Calculations on TeO3 (R-3c) with GGA-PBEsol yield a unit cell volume (hexagonal axes, Z = 6) of 280.3 Å³.
With HSE, we obtain for Na2SnO3 (disodium tin trioxide) (C2/m) a unit cell volume (Z = 4) of 289.4 Å³.
Calculations on BiGaAl2Se6 (C2/c) with r2SCAN+rVV10 yield a unit cell volume of 1131 Å³ and a number of formula units Z of 4.
Calculations on ZrNb3Os (R3m) with r²SCAN yield a unit cell volume (hexagonal axes) of 263.9 Å³ and a number of formula units Z of 3.
With r2SCAN+SOC, we obtain for HfCu3Se2S2 (Cmm2) a unit cell volume (16 atoms) of 353.2 Å³.
Calculations on Hg2SeTe (Amm2) with GGA-PBE (remark: doubtful) yield a unit cell volume of 232.1 Å³ and a number of formula units Z of 2.
With r²SCAN, we obtain for Ti11Rh4Pd9 (Cmmm) a unit cell volume of 739.2 Å³, a number of formula units Z of 2 and a volume per atom of 15.40 Å³.
Calculations on MoGe2 (P6222) with GGA-PBEsol yield a unit cell volume (Z = 3) of 133.7 Å³.
With GGA-PBEsol, we obtain for Nb3Ru3Ga2 (R3m) a unit cell volume (hexagonal axes) of 359.9 Å³, a number of formula units Z of 3 and a volume per atom of 15.00 Å³.
Calculations on CdBiS2Cl (C2/m) with PET-OMAD-S (machine-learned potential) yield a unit cell volume of 465.4 Å³, a number of atoms in the cell of 20 and a volume per atom of 23.27 Å³.
With GGA-PBEsol, we obtain for cubic stannous telluride a unit cell volume of 247.6 Å³ and a number of atoms in the cell of 8.
Calculations on Nb8Si (I4/mmm) with MACE-MPA-0 (machine-learned potential) yield a unit cell volume of 315.8 Å³, a number of atoms in the cell of 18 and a volume per atom of 17.55 Å³.
Calculations on CrPt7 (I4/mmm) with MACE-MPA-0 (machine-learned potential) yield a unit cell volume of 245.0 Å³ and a number of atoms in the cell of 16.
Calculations on CaAgBr4 (I4/mcm) with optB88-vdW yield a unit cell volume of 699.3 Å³, a number of atoms in the cell of 24 and a volume per atom of 29.14 Å³.
With PET-OMAD-S+D3(BJ) (machine-learned potential), we obtain for InP3O9 (indium metaphosphate) (Cc) a unit cell volume of 677.0 Å³ and a number of formula units Z of 4.
With r²SCAN, we obtain for V2RhPt9 (P4/mmm) a unit cell volume (Z = 1) of 177.7 Å³.
Calculations on HfZr2Sc3CoBi2 (Amm2) with GGA-PBEsol yield a unit cell volume of 383.9 Å³ and a number of atoms in the cell of 18.
With BEEF-vdW, we obtain for Ni2HfGa (Fm-3m) a unit cell volume of 228.0 Å³ and a number of atoms in the cell of 16.
Calculations on Ti2N2S (Cmc21) with GGA-PBEsol yield a unit cell volume (Z = 4) of 353.1 Å³.
Calculations on Ba3Sn2As4 (P21/c) with r2SCAN+rVV10 yield a unit cell volume of 1181 Å³ and a number of formula units Z of 4.
Calculations on Pt4Bi7Sb (R3) with GGA-PBEsol yield a unit cell volume (hexagonal axes, Z = 3) of 898.3 Å³ and a volume per atom of 24.95 Å³.
Calculations on CsBH4 (cesium tetrahydridoborate) (F-43m) with HSE yield a unit cell volume of 402.2 Å³, a number of atoms in the cell of 24 and a volume per atom of 16.76 Å³.
Calculations on VAs (vanadium monoarsenide) (P63/mmc) with r2SCAN+rVV10 yield a unit cell volume (Z = 2) of 64.60 Å³ and a volume per atom of 16.15 Å³.
With r²SCAN, we obtain for Ca2Ag (I4/mmm) a unit cell volume of 184.7 Å³ and a number of atoms in the cell of 6.